DFT results

According to DD-RSH-CAM, O vacancy in Rb2Li2SiO4 (P-1) (site 2i at 0.23 0.21 0.9) (remark: further charges may be stable) has a trap level E$_{t}$ − E$_{v}$ (+1/+2) of 4.51 eV, a trap depth E$_{c}$ − E$_{t}$ (+1/+2) of 3.72 eV, a trap level E$_{t}$ − E$_{v}$ (0/+1) of 4.79 eV and a trap depth E$_{c}$ − E$_{t}$ (0/+1) of 3.44 eV.
At the DD-RSH-CAM level, a lithium-on-cadmium substitution (Li$_{\mathrm{Cd}}$) in Cd$_{5}$SeS$_{4}$ (#160) (Wyckoff position 3a (0, 0, 0.4)) (remark: further charges may be stable) shows a trap level E$_{t}$ − E$_{v}$ (-1/+1) of 0.51 eV and a trap depth E$_{c}$ − E$_{t}$ (-1/+1) of 1.71 eV.
At the HSE06 level, Ti on Pb's site in tetragonal PbTiO3 (P4mm) (remark: further charges may be stable) shows a trap level E$_{t}$ − E$_{v}$ (+1/+2) of 1.52 eV and a trap depth E$_{c}$ − E$_{t}$ (+1/+2) of 1.60 eV.
At the DD-RSH-CAM level, a rhodium-on-hafnium substitution (Rh$_{\mathrm{Hf}}$) in ferroelectric orthorhombic hafnium dioxide (remark: further charges may be stable) shows a trap level E$_{t}$ − E$_{v}$ (-2/-1) of 4.10 eV, a trap depth E$_{c}$ − E$_{t}$ (-2/-1) of 3.09 eV, a trap level E$_{t}$ − E$_{v}$ (-3/-2) of 5.12 eV and a trap depth E$_{c}$ − E$_{t}$ (-3/-2) of 2.07 eV.